According to PET-OMat-S (machine-learned potential), InGa3S2Te4 (P1) has a bulk modulus K of 20 GPa.
At the r2SCAN level, Nd$_{2}$YTaN$_{4}$ (neodymium yttrium tantalum nitride) (#15) shows a bulk modulus K of 179 GPa.